With r2SCAN meta-GGA, we obtain for the strontium copper oxide Sr2Cu2O5 (space group P4/mmm) a cell volume V (Z = 1) of 111.2 Å³ and a volume per atom of 12.36 Å³.

With HSE06 hybrid DFT, we obtain for the hafnium selenide Hf3Se (space group Cmcm) a unit-cell volume (Z = 4) of 321.4 Å³ and a volume per atom of 20.09 Å³.

Calculations on Hg7Se3Te4 (space group R3m) with r2SCAN meta-GGA yield a unit cell volume (hexagonal axes) of 1382 Å³ and a number of atoms in the cell of 42.

Calculations on the W-Ir-Rh compound W2IrRh (space group Pmm2) with DFT-LDA yield a conventional cell volume (Z = 1) of 57.38 Å³.

With DFT-LDA, we obtain for the Mn-Pd-Cu compound MnPd2Cu (space group Fm-3m) a cell volume of 209.3 Å³ and a number of formula units Z of 4.

With DFT (PBE), we obtain for α-cristobalite O2Si a cell volume V of 183.6 Å³, a number of formula units Z of 4 and a volume per atom of 15.30 Å³.

With r2SCAN meta-GGA, we obtain for the gadolinium copper germanide GdCuGe (space group P6_3/mmc) a cell volume (Z = 2) of 117.5 Å³.

Calculations on the iron hydride FeH3 (space group Pm-3m) with rMS-RPBEl yield a unit cell volume (Z = 1) of 17.71 Å³.

With r2SCAN+U+rVV10, we obtain for AgMnSbO4F2 (space group Immm) a unit cell volume of 280.6 Å³, a number of formula units Z of 2 and a volume per atom of 15.59 Å³.

With DFT (PBEsol), we obtain for the Nb-Bi compound NbBi (space group I4_1md) a unit-cell volume (Z = 4) of 182.6 Å³.

With r2SCAN meta-GGA, we obtain for Cu2Ga2Al4TeS9 (space group P1) a volume of the unit cell of 379.3 Å³ and a number of formula units Z of 1.

Calculations on paraelectric LiNbO3 (space group R-3c) with WC yield a unit cell volume (hexagonal axes, 30 atoms) of 320.9 Å³.

Calculations on the yttrium iron silicide YFeSi2 (space group P2_1/m) with r2SCAN meta-GGA yield a conventional cell volume (Z = 2) of 129.7 Å³ and a volume per atom of 16.21 Å³.

Calculations on L10 NiCu (space group P4/mmm) with MS2 yield a conventional cell volume (Z = 1) of 21.50 Å³.

With HISS+SOC, we obtain for the Au-Cu-Sn compound AuCu4Sn3 (space group Pmm2) a conventional cell volume of 145.7 Å³, a number of formula units Z of 1 and a volume per atom of 18.22 Å³.

With MACE-MPA-0 (machine-learned potential), we obtain for InPS (space group P21/m) a unit cell volume (6 atoms) of 127.9 Å³.

With r2SCAN meta-GGA, we obtain for CaNiGe (space group P21/c) a volume of the unit cell of 230.6 Å³ and a number of atoms in the cell of 12.

Calculations on Sc2TeO6 (space group P42/mnm) with r2SCAN meta-GGA yield a cell volume V (Z = 2) of 212.4 Å³ and a volume per atom of 11.80 Å³.

With SCAN, we obtain for Al3As4B (space group Pmm2) a unit-cell volume (8 atoms) of 162.6 Å³ and a volume per atom of 20.33 Å³.

Calculations on the vanadium titanium silicide VTi2Si6 (space group Fmmm) with DFT (PBE) yield a unit cell volume (Z = 4) of 500.0 Å³.

With r2SCAN+rVV10, we obtain for ScInTe3 (space group R3m) a unit-cell volume (hexagonal axes) of 494.7 Å³ and a number of atoms in the cell of 15.

With vdW-DF-cx, we obtain for ordered Ba0.5Ca0.5TiO3 (space group P4mm) a unit cell volume (10 atoms) of 121.9 Å³.

With r2SCAN meta-GGA, we obtain for Y2Mo2O7 (space group Fd-3m) a unit cell volume (88 atoms) of 1085 Å³.

With PET-OMat-S (machine-learned potential), we obtain for GaAl4P2As3 (space group R3m) a conventional cell volume (hexagonal axes) of 673.8 Å³ and a number of formula units Z of 3.